Computed values

Within DFT-r2SCAN, tetragonal CrPd9Sn2 (No. 123) is found to have an absolute local spin moment on Cr including SOC of 3.41 μ_B.
rhombohedral NaPuTeSe (No. 160) was studied in r2SCAN+rVV10, where its absolute local spin moment on Pu including SOC equals 4.68 μ_B and its total spin mag. moment incl. SO coupling equals 4.86 μB per formula unit.
Within DFT-r2SCAN, FePt (C2/m) is found to have an absolute local spin moment on Fe including SOC of 3.24 μ_B, an absolute local spin moment on Pt including SOC of 0.38 μ_B and a total spin mag. moment incl. SO coupling of 3.49 μB per formula unit.
hexagonal MnPtAl (No. 194) was studied in DFT-r2SCAN, where its absolute local spin moment on Mn including SOC equals 3.95 μ_B and its total spin mag. moment incl. SO coupling equals 3.97 μB per formula unit.
Within r2SCAN+rVV10, TaMo2Te6 (C2/m) is found to have an absolute local spin moment on Mo including SOC of 0.30 μ_B.
monoclinic Cu2UI8 (No. 12) was studied in r2SCAN+rVV10, where its absolute local spin moment on U including SOC equals 1.97 μ_B.
Within r2SCAN+U, LuUF6 (Fm-3m) is found to have an absolute local spin moment on U including SOC of 2.40 μ_B and a total spin mag. moment incl. SO coupling of 2.91 μB per formula unit.
Within r2SCAN+rVV10, tetragonal Cu2CrTe4 (No. 121) is found to have an absolute local spin moment on Cr including SOC of 2.34 μ_B and an absolute local spin moment on Te including SOC of 0.14 μ_B.